1. delta-TiCu (No. 123): vdW-DF-cx conventional cell volume (Z = 1) 27.51 Å³, volume per atom 13.76 Å³
2. Fe5Co (No. 65): DFT-r2SCAN cell volume V (Z = 2) 138.1 Å³
3. BaSrSi (P4/nmm): DFT-r2SCAN volume of the conventional unit cell 223.6 Å³, number of atoms in the cell 6
4. ordered TlIn0.5Ga0.5Te2 (No. 121): DFT-r2SCAN cell volume V (16 atoms) 527.8 Å³, volume per atom 32.99 Å³
5. hexagonal perovskite BaNiO3: r²SCAN+U conventional cell volume (10 atoms) 132.1 Å³, volume per atom 13.21 Å³
6. HfAl3C3Si (No. 160): MACE-MPA-0 (machine-learned potential) cell volume (hexagonal axes) 297.1 Å³, number of formula units Z 3, volume per atom 12.38 Å³
7. beta-quartz GeO2 (No. 180): PET-OMat-S (machine-learned potential) volume of the conventional unit cell 151.1 Å³, number of atoms in the cell 9
8. La2ZrSe5 (No. 62): DFT-r2SCAN cell volume V (32 atoms) 808.3 Å³